Simulation summary

formula  symmetry  system  functional  EPC constant λ  electron mean free path at 300 K [nm]
W2AgRh  Pmm2  -  r2SCAN  0.618  4.288
Nb4C3N  Cmmm, no. 65  -  PBEsol  0.704  4.597
V3Au  Cmmm, no. 65  -  r2SCAN  1.244  2.318
SrCa3Cu  Pm-3m, no. 221  on the lattice of SrCa3Pt  r2SCAN  0.200  12.44